First-principles data

According to HSE06, conduction-band electrons in KTbGeS4 (space group No. 4) has a thermoelectric power (TEP) at 900 K with doping of 1e+18 per cubic centimetre of -706 μV/K, a thermoelectric power (TEP) at 900 K with doping of 1e+19 per cubic centimetre of -508 μV/K, a thermoelectric power (TEP) at 900 K with doping of 1e+20 per cubic centimetre of -311 μV/K and a thermoelectric power (TEP) at 900 K with doping of 1e+21 per cubic centimetre of -121 μV/K.